First-principles data

cubic SrCaAuBi in F-43m | r2SCAN+rVV10 | isochoric heat capacity (50 K): 61.6 J/(mol K) | isochoric heat capacity (100 K): 85.6 J/(mol K) | isochoric heat capacity (200 K): 95.6 J/(mol K) | isochoric heat capacity (298 K): 98.0 J/(mol K) | isochoric heat capacity (600 K): 99.2 J/(mol K) | isochoric heat capacity (1000 K): 99.6 J/(mol K)
orthorhombic Cs4Au2BiSb in Amm2 | r2SCAN+rVV10 | isochoric heat capacity (50 K): 151.2 J/(mol K) | isochoric heat capacity (100 K): 183.2 J/(mol K) | isochoric heat capacity (200 K): 195.2 J/(mol K) | isochoric heat capacity (298 K): 197.6 J/(mol K) | isochoric heat capacity (600 K): 199.2 J/(mol K) | isochoric heat capacity (1000 K): 199.2 J/(mol K)